Compound & Symmetry & Case & Functional & Result \\
\hline
FeAlF6 & R-3 & at 300 K & r²SCAN+U & cubic forces at classical thermal displacements percent of harmonic 17; four phonon percent of heat carrying phonons scattering 9; tunnelling percent of conductivity 4 \\
orthorhombic Fe₅Ga₂B₂ & #64 & - & DFT-r2SCAN & states at the Fermi level 0.42 per eV per atom \\